DFT results

| formula | symmetry | case | method | mean atomic volume [A^3/atom] |
|---|---|---|---|---|
| Fe₅IrB₂ | Amm2, no. 38 | - | DFT-r2SCAN | 10.5 |
| RuV₂O₇ | Fmmm, no. 69 | - | r2SCAN+rVV10 | 13.7 |
| Pt3Au2 | P-3m1 | - | PET-OMAD-S (machine-learned potential) | 15.8 |
| WFeB₂ | Amm2, no. 38 | - | DFT-r2SCAN | 9.4 |
| HfBeB₂ | Pnma, no. 62 | - | DFT-r2SCAN | 9.9 |
| Pb₂TeSe | R-3m, no. 166 | - | r2SCAN+rVV10 | 31.4 |
| Ba₂Pt₆AlSi | R-3m, no. 166 | - | DFT-r2SCAN | 21.4 |
| Ca₃As₂P | P-62m, no. 189 | -1.5% uniaxial strain along [0001] | DFT-r2SCAN | 25.3 |
| CuInSn2O6 | R3 | - | DFT-PBEsol | 12.3 |
| Hf₂MnIn | P4/mmm, no. 123 | - | PET-OMat-S (machine-learned potential) | 18.9 |
| Hg₃Cd₃Se₂Te₄ | Pmm2, no. 25 | - | PET-MAD-S 1.6 (machine-learned potential) | 33.2 |
| MoPt₃ | I4/mmm, no. 139 | - | DFT-r2SCAN | 15.2 |
| Nb₃Mo₃AgAl | Pmm2, no. 25 | - | PET-OMat-S (machine-learned potential) | 16.8 |
| KNbN₂ | Fd-3m, no. 227 | - | PET-MAD-S 1.6+D3(BJ) (machine-learned potential) | 21.5 |
| ErMn₄Al₈ | I4/mmm, no. 139 | - | DFT-r2SCAN | 15.3 |
| MgZn₂WN₄ | I-42m, no. 121 | - | PET-MAD-S 1.6 (machine-learned potential) | 12.3 |